Q: What does DFT-r2SCAN give for the Fe-Rh-Zn-Sn compound FeRh4ZnSn2 (space group P4/mmm) (remark: not the ground state)?
A: The volume of the conventional unit cell is 119.7 Å³ and the number of formula units Z is 1.

Task: estimate the r2SCAN+U result for Ba4Mn4(P2NO6)(P2O7)3 (space group P1).
Answer: unit-cell volume 583.0 Å³ and number of atoms in the cell 44

Task: estimate the DFT-r2SCAN result for La4OS4Cl2 (space group Cmc21).
Answer: unit cell volume 1068 Å³ and number of atoms in the cell 44

Task: estimate the SevenNet-l3i5 (machine-learned potential) result for Rb5AgSOTe (space group P4mm).
Answer: unit cell volume (Z = 1) 376.3 Å³

Q: What does r2SCAN+rVV10 give for CdP2 (space group Pna21)?
A: The unit-cell volume is 277.1 Å³, the number of formula units Z is 4 and the volume per atom is 23.09 Å³.

Task: estimate the DFT (LDA) result for titanium niobium nitride (Ti3Nb2N5) (space group R-3m).
Answer: volume of the unit cell (hexagonal axes) 288.2 Å³, number of atoms in the cell 30 and volume per atom 9.606 Å³

Q: What does DFT-r2SCAN give for NaBH4S4 (space group Cc)?
A: The volume of the unit cell (Z = 4) is 711.2 Å³.

Task: estimate the DFT-PBEsol result for wurtzite HgS.
Answer: conventional cell volume 102.2 Å³ and number of atoms in the cell 4

Task: estimate the MS0 result for Mo6As5P (space group P-62m).
Answer: cell volume V (12 atoms) 187.0 Å³ and volume per atom 15.58 Å³

Task: estimate the DFT (LDA) result for CsBrI6 (space group R-3m).
Answer: volume of the conventional unit cell (hexagonal axes) 1014 Å³ and number of atoms in the cell 24

Task: estimate the PBE+U result for Rb2NiP2O7 (space group Cm).
Answer: unit-cell volume (Z = 2) 352.1 Å³ and volume per atom 14.67 Å³

Task: estimate the DFT-r2SCAN result for the W-Ni-Pt compound WNi4Pt3 (space group C2/m).
Answer: unit-cell volume 207.0 Å³ and number of atoms in the cell 16